NiPd6InTe in I4/mmm
functional: DFT (PBEsol)
remark: the magnetic order is undecided
net moment per formula unit: 0.00 μB